First-principles data

FeZr4S8 (#12) by DFT (r2SCAN) -> states at the Fermi level 0.34 per eV per atom